With WC, we obtain for tetragonal MnCu5P in P4/mmm (remark: another spin order may be lower) a net moment of 4.23 μB/formula unit.

Calculations on AgCd2AlS4 in I-42m with r2SCAN+rVV10 yield a net moment of 0.00 μB/formula unit.

With HSE06 hybrid DFT, we obtain for AuHfTiO5 in Pbcn a net moment of 0.00 μB/formula unit.

With PBE+U, we obtain for Li2Mn3NbO8 in Cc a net moment of 0.00 μB/formula unit.

With r2SCAN meta-GGA, we obtain for LiAsO3 in R3c a net moment of 0.00 μB/formula unit.

With r2SCAN meta-GGA, we obtain for orthorhombic ZrFe2Co4P4 in Amm2 a net moment of 3.67 μB/formula unit.

Calculations on Ti13Mn5Cu6O4 in R-3m with r2SCAN meta-GGA yield a net moment of 2.57 μB/formula unit.

Calculations on monoclinic Cd3Te2S in Cc with HSE06 hybrid DFT yield a net moment of 0.00 μB/formula unit.

Calculations on orthorhombic LaYMn4Si4 in Cmmm with r2SCAN+rVV10 (remark: another spin order may be lower) yield a net moment of 8.87 μB/formula unit.

With r2SCAN+rVV10, we obtain for trigonal MnTi2S6 in P-3m1 (remark: the magnetic order is undecided) a net moment of 3.00 μB/formula unit.

With DFT (PBEsol), we obtain for tetragonal rutile vanadium(IV) oxide a net moment of 1.00 μB/formula unit.

With r2SCAN+U, we obtain for Mn8WSi15O40 in P-1 (remark: the magnetic order is undecided) a net moment of 22.00 μB/formula unit.

Calculations on cotunnite-type europium dichloride with r2SCAN+rVV10 yield a net moment of 7.00 μB/formula unit.

Calculations on trigonal Cr2SbTe6 in P-31m with DFT (PBEsol) (remark: other calculations of this phase find no net moment) yield a net moment of 4.62 μB/formula unit.

With optB86b-vdW, we obtain for monoclinic PdSi2Se5 in Pm a net moment of 0.00 μB/formula unit.

With HSE06+D3(BJ), we obtain for trigonal ZrMo3S5Te3 in P3m1 (remark: another spin order may be lower) a net moment of 0.85 μB/formula unit.

Calculations on tetragonal ErLi2Au3 in P4/mmm with r2SCAN meta-GGA (remark: not the ground state) yield a net moment of 2.57 μB/formula unit.

With r2SCAN meta-GGA, we obtain for rhombohedral Mn2FePd3Ni3 in R32 (remark: not the ground state) a net moment of 13.61 μB/formula unit.

With r2SCAN meta-GGA, we obtain for orthorhombic BaAgInBi in Cmcm a net moment of 0.00 μB/formula unit.

With r2SCAN+rVV10, we obtain for triclinic UH3CPO5 in P-1 a net moment of 0.00 μB/formula unit.

With r2SCAN meta-GGA, we obtain for Cu2MnSnTe4 in I-42m a net moment of 0.00 μB/formula unit.

Calculations on trigonal potassium pentavanadate (K3V5O14) in P31m with r2SCAN meta-GGA yield a net moment of 0.00 μB/formula unit.

Calculations on orthorhombic TaNbRu5Co in Pmm2 with r2SCAN meta-GGA (remark: another spin order may be lower) yield a net moment of 0.97 μB/formula unit.

With HSE06 hybrid DFT, we obtain for KNaPdH2 in P4/nmm a net moment of 0.00 μB/formula unit.